Simulation summary

BiMgO$_{6}$Pa (P312, #149) | r2SCAN | effective hole mass parallel to the ab plane: 2.3 m_e | m$_{h}$* (∥ c): 1.6 m_e
Hf$_{2}$N$_{5}$Ru$_{3}$ (I4/mmm, #139) | SevenNet-0 (machine-learned potential) | lowest Γ-point phonon frequency excluding acoustic modes (imaginary reported as negative): -295.5 1/cm
BrCa$_{2}$ClF$_{2}$ (P4mm, #99) | r2SCAN+rVV10 | mean on-site force constant Φ$_{ii}$ of Ca: 105 N/m | mean on-site force constant Φ$_{ii}$ of Br: 62 N/m | mean on-site force constant Φ$_{ii}$ of Cl: 58 N/m | mean on-site force constant Φ$_{ii}$ of F: 97 N/m
Ag$_{2}$Br$_{2}$HgI$_{2}$ (P1, #1), under biaxial strain of +1.5% in the (010) plane | r2SCAN | V/N: 35.4 Å3/atom